{"formula": "Sc4N2S3", "sg": "C2/m", "case": "at 300 kelvin", "xc": "r2SCAN meta-GGA", "median speed of heat-carrying phonons along the highest-κ direction [km/s]": 2.8, "median phonon lifetime (heat-carrying modes, κ_max direction) [ps]": 7.1}
{"formula": "U4Ru7As6", "sg": "Im-3m", "xc": "r2SCAN meta-GGA", "shear modulus G [GPa]": 91.1, "E [GPa]": 233, "negative ratio of transverse to axial strain": 0.28, "crystal density [g/cm3]": 12, "bulk modulus B [GPa]": 176, "universal anisotropy index A^U": 0.01}
{"formula": "Cr2NiPt6", "sg": "Fmmm", "xc": "r2SCAN with spin–orbit coupling", "mL(Cr) with spins along the c direction [μ_B]": 0.107}
{"formula": "Sc3HfAg4", "sg": "P4/mmm", "xc": "r2SCAN+SOC", "electronic DOS in a window of about ±0.2 eV centered on the Fermi energy [states/eV per atom]": 0.893}
{"formula": "BaPt2P2", "sg": "I4/mmm", "xc": "r2SCAN meta-GGA", "interband contribution to ε2 at 0.5 eV": 31, "interband contribution to ε2 at 0.75 eV": 17, "interband contribution to ε2 at 1 eV": 12, "interband contribution to ε2 at 1.25 eV": 9.5, "interband contribution to ε2 at 1.5 eV": 21, "interband contribution to ε2 at 2 eV": 12}
{"formula": "rock-salt titanium carbide", "sg": "Fm-3m", "case": "+1% axial strain along [110] at fixed cross-section", "xc": "r2SCAN meta-GGA", "mean nearest-neighbour distance [angstrom]": 2.167, "min. C–1NN distance [angstrom]": 2.167, "maximum first-shell bond length around carbon [angstrom]": 2.177}
{"formula": "Pnma GdScO3(001) deposited on Pm-3m ScF3(110)", "xc": "r2SCAN+rVV10", "W_sep [J m⁻²]": 2.42, "minimum distance across the interface d_min [angstrom]": 1.96, "interfacial dipole [eV]": -2.56}
{"formula": "BaCu2Ga(10-11) surface", "sg": "R-3m", "case": "outermost layer Ga, subsurface Cu", "xc": "r2SCAN meta-GGA", "vacuum work function [eV]": 3.76}
{"formula": "L12 MgAg3", "sg": "Pm-3m", "xc": "r2SCAN meta-GGA", "Ag 4d PDOS at EF (states/eV/Ag atom)": 0.038}
{"formula": "In2C3P6", "sg": "Cmmm", "xc": "SevenNet-0 (machine-learned potential)", "remark": "doubtful: it relaxed to a cell whose proportions differ from the given one's by over 8%; without LO-TO splitting", "maximum zone-center phonon frequency (no LO-TO splitting) [cm^-1]": 1353}
{"formula": "rubidium dititanate", "sg": "C2/m", "xc": "r2SCAN with spin–orbit coupling", "spin splitting ΔEVB [meV]": 0.00, "coefficient α of the SOC-induced valence-band spin splitting [eV Å]": 0.00, "CB spin splitting [meV]": 0.00, "spin-splitting strength α in the conduction band [eV Å]": 0.00}
{"formula": "LaBi2O4Cl", "sg": "P4/mmm", "xc": "r2SCAN meta-GGA", "mh* (ab plane) [m₀]": 0.98, "hole effective mass along c [m₀]": 1.9}
{"formula": "B20 rhodium silicide", "sg": "P213", "xc": "r2SCAN meta-GGA", "remark": "metallic, and in good metals electrons carry most of the heat", "K/G": 2.58, "vl [km/s]": 6.63, "vt [km/s]": 3.35, "average sound velocity [km/s]": 3.76, "Debye temperature TD [K]": 478, "amorphous limit of the lattice thermal conductivity [W m-1 K-1]": 1.4}
{"formula": "AgBiS2", "sg": "Pnma", "xc": "r2SCAN+rVV10", "magnetization M [μ_B/atom]": 0.00}
{"formula": "Ta5Sb4(100) surface", "sg": "I4/m", "case": "outermost layer Sb, subsurface Ta", "xc": "r2SCAN meta-GGA", "outward relaxation of surface Sb atoms relative to the slab center [angstrom]": 0.42}
{"formula": "rhombohedral sulfur", "sg": "R-3", "lab value": "a = 10.818, c = 4.28 Å (rhombohedral, S6 rings, 298 K, X-ray diffraction)", "xc": "r2SCAN meta-GGA", "length of lattice vector a [angstrom]": 10.912, "lattice parameter c [angstrom]": 4.440}